Calculated properties

## Cs4RhO4 in C2/m
DFT (PBEsol) results
remark: another spin order may be lower
net magnetic moment: 3.00 μB/formula unit

## LaTi15O24 in R-3
r2SCAN+U results
remark: the magnetic order is undecided
net magnetic moment: 15.00 μB/formula unit

## Dy$_3$LuO$_6$ in Ia$\bar{3}$
r2SCAN meta-GGA results
remark: 4f moments left out
net magnetic moment: 0.00 μB/formula unit

## CaMgAsI in P$\bar{3}$m1
HSE06+D3 results
net magnetic moment: 0.00 μB/formula unit

## Mg2RuH4 in Cmcm
r2SCAN meta-GGA results
net magnetic moment: 0.00 μB/formula unit

## 1T-NiTe$_2$
r2SCAN+rVV10 results
net magnetic moment: 0.00 μB/formula unit

## BaMg$_2$Ga$_2$N$_4$ in Cm
r2SCAN meta-GGA results
net magnetic moment: 0.00 μB/formula unit

## Ge3N4 in R-3m
HSE06+D3 results
net magnetic moment: 0.00 μB/formula unit

## NdZnAsO in R$\bar{3}$m
r2SCAN meta-GGA results
remark: 4f moments left out
net magnetic moment: 0.00 μB/formula unit

## W3Fe5 in P4/mmm
PBEsol+SOC results
remark: another spin order may be lower
net magnetic moment: 9.43 μB/formula unit

## Hg$_2$Sn$_3$Se$_8$ in C2/m
r2SCAN+rVV10 results
net magnetic moment: 0.00 μB/formula unit

## MnFeInGa in Pmmm
DFT (PBEsol) results
remark: another spin order may be lower
net magnetic moment: 4.60 μB/formula unit

## SrNiPu$_2$N$_4$ in Cmcm
r2SCAN meta-GGA results
net magnetic moment: 6.0 μB/formula unit

## TiGaSi in Cmcm
DFT-LDA results
net magnetic moment: 0.00 μB/formula unit

## Au2ICl in Amm2
r2SCAN+rVV10 results
net magnetic moment: 0.00 μB/formula unit

## NbOF$_3$ in Imm2
r2SCAN meta-GGA results
net magnetic moment: 0.00 μB/formula unit